Computed values

At the r2SCAN+U+rVV10 level, Mn5O9F [P1, no. 1] (at 300 kelvin) shows a single-grain lattice thermal conductivity κl (a axis, 100 nm grain) of 5.1 W/m·K, a phonon thermal conductivity in the b direction inside one 100 nm grain of 31 W/m·K and a lattice contribution to the thermal conductivity along c within one grain of size 100 nm of 29 W/m·K.